Calculated properties

[HSE06+D3] lead palladium titanium oxide (Pb18PdTiO22) (I4, No. 79): V/N = 17.7 Å³/atom
[DD-RSH-CAM] kesterite Ag2GeS4Zn, Vac_S defect: (2+/0) defect level above the top of the valence band = 1.03 eV, (2+/0) defect level below the bottom of the conduction band = 1.65 eV
[r2SCAN] Yb2Pd2In intermetallic (P4/mbm, No. 127) (remark: metallic, and in good metals electrons carry most of the heat): K/G = 2.49, longitudinal sound velocity = 3.39 km s⁻¹, transverse sound velocity = 1.73 km s⁻¹, Debye velocity = 1.94 km s⁻¹, Debye characteristic temperature = 207 K, minimum lattice thermal conductivity κ_min = 0.49 W m-1 K-1
[r2SCAN] La2NiPt4Sb3 (P-4m2): DOS(EF) (with SOC) = 0.49 per eV per atom
[r2SCAN] HfPt6Zn5 intermetallic (Cmmm, No. 65): elastic stiffness C11 = 266 GPa, elastic stiffness C12 = 169 GPa, elastic stiffness C13 = 155 GPa, elastic stiffness C22 = 270 GPa, elastic stiffness C23 = 159 GPa, elastic stiffness C33 = 263 GPa
[r2SCAN] Y2Co3Ru (R-3m), (01-12) surface: surface energy γ = 1.76 J/m^2
[r2SCAN+D3(BJ)] aluminum indium selenide (AlInSe4) (C2/m, No. 12): me* = 0.72 m_0
[r2SCAN] Y2WO6 (P212121): Fröhlich polaron constant α of conduction electrons = 7.10, mean longitudinal optical phonon energy = 74 meV
[r2SCAN+SOC] CGeSi10 (P3m1, No. 156): formation energy = 0.17 eV per atom
[PBEsol] HfTi3Si2C6 (P3m1), +1.5% biaxial strain in the (0001) plane, other dimensions held (remark: without LO-TO splitting): highest Γ-point phonon frequency = 771 cm⁻¹
[r2SCAN+rVV10] FrZnCmSe3 (Cmcm): size of the spin moment μS per curium atom with spin-orbit interaction included = 6.56 μB
[r2SCAN+rVV10] P-3m1 Sb2Te(0001) on I4/mcm Fe2B(001): work of separation = 1.86 J/m^2, minimum interfacial distance = 2.60 Å, V_CPD = -0.54 eV
[r2SCAN+rVV10 shifted to the HSE06 gap] C18H30Ag6N4O18S2 (P-1, No. 2): n(589 nm) at 48° from the b axis = 1.72, refractive index (589 nm, 46° from c) = 1.88, refractive index at 589 nm in a direction 31° from the a axis = 1.91
[r2SCAN+U] barium iron titanium oxide (Ba4FeTi2O10) (Cmce, No. 64): total magnetic moment per atom = 0.12 Bohr magnetons per atom
[r2SCAN] Fe2IrSi (F-43m): real relative permittivity (n² − k²) at 633 nm = 3.0, imaginary permittivity ε″ at 633 nm = 36
[r2SCAN+rVV10] C24H30S2Se4 (P-1, No. 2): carbon 2p occupation number per atom = 3.1, occupied C 2p band center relative to the valence band maximum = -6.31 eV, hydrogen 1s occupation number per atom = 0.7, occupied H 1s band center relative to the valence band maximum = -6.05 eV, selenium 4p occupation number per atom = 3.9, occupied Se 4p band center relative to the valence band maximum = -4.14 eV